Simulation summary

Formula; Space group; Functional; Result; measured
orthorhombic In₄AlN₅; Imm2; r²SCAN; "density ρ 6.406 g cm⁻³; mean nearest-neighbour distance 2.052 Å; lattice parameter a 3.428 Å; b-axis lattice constant 17.30 Å; c-axis length 4.862 Å; N–neighbour distance averaged over the 4 closest atoms 2.112 Å"; -
rhombohedral SiC; R3̄m; r2SCAN+rVV10; "density ρ 3.05 g cm⁻³; cohesive energy per atom 6.20 eV/atom"; SiC (phase not stated): density = 3160 kg/m³, or 3.16 g/cm³ (293 K, high purity), cohesive energy = 1185 kJ/mol